crystal & symmetry & functional & result \\
\hline
Cr2HfZrN4 & Cmmm & SevenNet-l3i5 (machine-learned potential) & unit cell volume (16 atoms) 172.0 Å³ \\
MgNi₄Sb & C2/m, #12 & DFT-r2SCAN & unit cell volume (Z = 2) 154.4 Å³ \\
CoZnPt₂O₄ & P2/m, #10 & DFT-PBEsol & unit cell volume (Z = 1) 85.08 Å³ \\
RuVLiSi & F-43m, #216 & SG4 & unit cell volume 194.8 Å³; number of atoms in the cell 16 \\
Pd₂Mg₁₅Ba₂ & R-3m, #166 & DFT-r2SCAN & unit cell volume (hexagonal axes, Z = 3) 1414 Å³ \\
V₂Nb₂C₃N & R-3m, #166 & vdW-DF2 & unit cell volume (hexagonal axes, 24 atoms) 256.2 Å³; volume per atom 10.67 Å³ \\
Al₂ZnTa & I4/mmm, #139 & SevenNet-l3i5 (machine-learned potential) & unit cell volume (Z = 2) 125.0 Å³ \\
YInO₃ & P3m1, #156 & DFT-PBEsol & unit cell volume 63.91 Å³; number of formula units Z 1 \\
HfGeO4 & I41/amd & MACE-MPA-0+D3(BJ) (machine-learned potential) & unit cell volume 280.7 Å³; number of formula units Z 4 \\
InCdSbTe & R3m, #160 & PBEsol0 & unit cell volume (hexagonal axes, Z = 3) 406.0 Å³ \\
AlDyO₃ & R-3c, #167 & DFT-PBEsol & unit cell volume (hexagonal axes, 30 atoms) 302.3 Å³ \\
CuMoZrHf & F-43m, #216 & DFT-HSE06 & unit cell volume 283.8 Å³; number of formula units Z 4; volume per atom 17.74 Å³ \\